When trigonal Pt$_{18}$Ir$_3$V$_7$ in P$\bar{3}$m1 is calculated with DFT (PBE) (remark: another spin order may be lower), the magnetic moment per formula unit is 6.80 μB.